crystal & space group & system & theory & remark & calculated Eg [eV] & measured \\
\hline
TlCe2CuS4 & Cmcm & - & hybrid DFT (HSE06) & - & 1.86 & - \\
V5Cr4Zn(1 0 1) slab & P4/mmm & d_slab = 11.4 Å & HSE12s & - & 0.00 & - \\
In2CO & R-3m & - & r²SCAN+rVV10 & - & 0.00 & - \\
Sc2Ag3 & I4/mmm & - & HISS & - & 0.00 & - \\
C7H6CuN4 & Cmcm & - & r²SCAN+rVV10 & - & 1.76 & - \\
TaCo2 & Fd-3m & -0.75% biaxial strain in the (001) plane & hybrid DFT (HSE06) & - & 0.00 & - \\
Cu3AsSe3S & Cm & - & hybrid DFT (HSE06) & - & 0.00 & - \\
Pd3Sb & Pmmn & - & DFT (r2SCAN) & - & 0.00 & - \\
Ti2ZrRuN4 & P-6m2 & - & hybrid DFT (HSE06) & - & 0.00 & - \\
CuInSiTe4 & I-4 & - & hybrid DFT (HSE06) & - & 1.54 & - \\
CaBiRh2O6 & R3 & - & hybrid DFT (HSE06) & - & 0.31 & - \\
Sr2MgRh4As3 & P-4m2 & - & DFT (r2SCAN) & - & 0.00 & - \\
RbK2V3Cl18 & Imm2 & - & hybrid DFT (HSE06) & - & 1.85 & - \\
TlBeMnS3 & Cmcm & - & hybrid DFT (HSE06) & - & 0.74 & - \\
Sc6SiP2S3 & C2/m & - & DFT (r2SCAN) & - & 0.00 & - \\
MgNiF6 & R-3 & - & r²SCAN+U+rVV10 & - & 2.49 & - \\
W2Al2S5O3 & Imm2 & - & hybrid DFT (HSE06) & doubtful: the gap is so narrow that the bands may be crossed or inverted & 0.13 & - \\
ordered Ge0.25Si0.75(0 0 1) slab & Pmmn & H-terminated 21.9 Å slab & EV93 & - & 1.11 & - \\
C26H28N4O10 & P-1 & - & hybrid DFT (HSE06) & - & 2.61 & - \\
ZnBeS2 & Pna2_1 & - & hybrid DFT (HSE06) & - & 4.65 & - \\
BaSi2O2N2 & Pbcn & - & hybrid DFT (HSE06) & - & 4.43 & BaSi2O2N2 (phase not stated): band gap 6.6 eV \\
In2GeS & I-42d & - & GW (G0W0@HSE06) & - & 0.78 & - \\
CdBeS2 & I-42d & - & hybrid DFT (HSE06) & - & 3.53 & - \\
CsSbTe2 & R3m & - & evGW@r²SCAN & - & 1.43 & - \\
Nb2SeBr3 & C2/m & - & hybrid DFT (HSE06) & - & 0.00 & - \\
V2MoMn & - & film with its surfaces parallel to the (110) planes, with a thickness of about 8 Å & HSEsol & - & 0.00 & - \\
Ba2Pt3IrO12 & C2/m & - & DFT (r2SCAN) & - & 0.00 & - \\
Pb2IrF8 & C2/m & - & hybrid DFT (HSE06) & - & 1.97 & - \\
AgPdTe3 & P-1 & - & hybrid DFT (HSE06) & - & 0.00 & - \\
Li3Nb6O11 & P-3m1 & - & hybrid DFT (HSE06) & - & 0.20 & - \\
Pb2CaAsBr2Cl & P4/mmm & in the unit cell of Pb2CaSbBr2Cl & DFT (PBEsol) & - & 0.00 & - \\
ScTa4Fe5(1 1 0) slab & P4/mmm & d_slab = 6.4 Å & hybrid DFT (HSE06) & - & 0.00 & - \\